Simulation summary

compound; space group; method; cell volume V [Å³]; number of atoms in the cell; volume per atom [Å³]
Al₄Ba; I4/mmm, no. 139; PBEsol; 229.1; 10; 22.91